DFT results

Formula  Space group  System  experiment  Functional  Remark  Result
triclinic C15H12N4O4S  No. 2  -  -  r²SCAN+rVV10 shifted to the HSE06 gap  -  energy at which direct absorption first reaches 1 per micrometre 2.84 eV; calculated E_onset − E_g 0.01 eV; energy at which direct absorption first reaches 10 per micrometre 2.84 eV; direct-transition absorption coefficient α(589 nm) 0.00 per μm; ideal solar cell efficiency η (thickness L = 0.5 μm, direct absorption) 6.4 %
hexagonal CsNb16V9Cr12Si6Te2  No. 187  -  -  DFT-r2SCAN  -  volume per atom 16 Å³/atom
rhombohedral Au5Sn  No. 155  -  density 16300 kg/m³, or 16.3 g/cm³ (ζ')  DFT-r2SCAN  -  mass per unit volume 16.6 g/cm3
K2CuPt2O6  C2/m  -  -  r²SCAN+U  -  principal EFG component V_zz at the K site -4.71 ×10²¹ V/m²; η of the EFG at K 0.11; magnitude of the K quadrupole coupling constant 6.87 MHz; K NQR frequency ν_NQR (highest line) 3.44 MHz; principal EFG component V_zz at the Cu site 23.3 ×10²¹ V/m²; η of the EFG at Cu 0.20
monoclinic Na2ZrTeSe2  No. 12  -  -  r²SCAN+rVV10  -  effective mass of electrons 1.00 m0
hexagonal K2ReH9  No. 189  single point on the r2SCAN geometry  -  evGW0  -  calculated band-gap energy 8.2 eV
cubic Ra2ZnSeO6  No. 225  -  -  DFT (LDA)  without LO-TO splitting  maximum zone-center phonon frequency (no LO-TO splitting) 576 1/cm
hexagonal NbFeB4  No. 191  -  -  DFT-r2SCAN  -  density of states at the Fermi level 0.28 per eV per atom
full-Heusler Ba2AuSb  -  -  -  r²SCAN+rVV10  -  mass-specific isochoric heat capacity at 298 K 0.166 J/g·K
triclinic CsKSnTe2Se  No. 2  -  -  r²SCAN+rVV10  -  average QTAIM atomic volume of Cs 40.0 Å^3; average QTAIM atomic volume of K 23.6 Å^3; average QTAIM atomic volume of Sn 24.8 Å^3; average QTAIM atomic volume of Te 53.3 Å^3; average QTAIM atomic volume of Se 45.8 Å^3
paracostibite (CoSbS)  -  -  -  DFT-r2SCAN  -  bulk elastic modulus 122 GPa
tetragonal LaAu2In2  No. 129  -  -  DFT-r2SCAN  -  mean net atomic charge of La from Bader analysis 1.64 e; mean net atomic charge of Au from Bader analysis -1.15 e; mean net atomic charge of In from Bader analysis 0.34 e